Ca3Co3B4O12 (R3, No. 146) by PBE+U (remark: another spin order may be lower) -> total spin moment 2.99 μB/formula unit
TiRe4OsN2 (P-6m2, No. 187) by r²SCAN -> total spin moment 0.00 μB/formula unit
HgCd2F6 (P-6) by r2SCAN+rVV10 -> total spin moment 0.00 μB/formula unit
Bi2In2Te5 (P-3m1, No. 164) by HSEsol -> total spin moment 0.00 μB/formula unit